orthorhombic Ta2Nb3B6 (space group No. 65); DFT (r2SCAN); Ta-site V_zz 5.76 ×10²¹ V/m²; EFG asymmetry parameter η at the Ta site 0.10; magnitude of e²qQ/h at the Ta site 442 MHz; highest ν_NQR(Ta) 94.5 MHz
orthorhombic DyAl (space group No. 57); DFT (r2SCAN); a-axis resistivity at 300 K 150 μΩ cm; resistivity ρ_b at T = 300 K 84 μΩ cm; ρ_c(300 K) 44 μΩ cm